Simulation summary

[r²SCAN] AgTiO3 (space group P-1): effective mass m_n* for electrons 3° away from the a axis = 0.94 m_0, effective electron mass at 8° to the [011] direction = 8.4 m_0
[r²SCAN] YRhO3 (space group Cmcm): electron effective mass along a = 1.0 m_0, electron effective mass along [010] = 1.2 m_0, m_e* along c = 8.6 m_0
[r²SCAN] CaCs₂Nb₂O₇ (space group I4/mmm, tetragonal): electron effective mass in the ab plane = 0.32 m_0
[r²SCAN] Sr2NpO4 (space group Pbam): m_e* along c = 2.5 m_0, electron effective mass along a = 10 m_0, electron effective mass along [010] = 42 m_0